formula  space group  functional  remark  result
KYS2  P63/mmc  r2SCAN+rVV10  -  total magnetization 0.00 μB per formula unit
Ba$_2$In$_2$O$_5$  P2$_1$/c  r2SCAN  -  magnetic moment per formula unit 0.00 μB
Cu3TaSeS3  R3m  r2SCAN  -  total spin moment 0.00 μB/formula unit
K$_2$Ti(BO$_3$)$_2$  R-3m  HSE06  -  total spin moment 0.00 μB per formula unit
MnCo5Pt2  I4/mmm  HSE06  another spin order may be lower  magnetic moment 14.86 μB per formula unit
SrCaSn$_2$Se$_2$S$_2$  I4/mmm  r2SCAN  -  net moment 0.00 μB/formula unit
Sr2Mn(PO4)(P2O7)  P21/c  r2SCAN+U  -  magnetic moment 4.00 μB/formula unit
NiIrCu2  P4mm  r2SCAN  -  net magnetic moment 1.41 μB per formula unit
ScHf$_5$N$_5$  C2/m  r2SCAN  -  total magnetic moment per formula unit 0.00 Bohr magnetons
Pd$_2$SnSe$_3$  P-3m1  r2SCAN+rVV10  -  total magnetic moment per formula unit 0.00 Bohr magnetons
BiGaIrO$_6$  P312  r2SCAN  -  magnetic moment 0.00 μB/formula unit
Ba2TaO5  P1  r2SCAN  the magnetic order is undecided  magnetic moment 0.20 μB/formula unit
Heusler FeCo$_2$In  Fm-3m  r2SCAN+rVV10  -  net magnetic moment 5.52 μB per formula unit
K$_3$Mo$_4$O$_{12}$  P4/mmm  r2SCAN  -  total magnetic moment per formula unit 0.00 μB
BaEu3O4  Pm-3m  HSE06  another spin order may be lower  total spin moment per formula unit 21.00 μB
Eu$_2$ZnSb$_2$  Pmmn  r2SCAN  -  total spin moment per formula unit 14.0 μB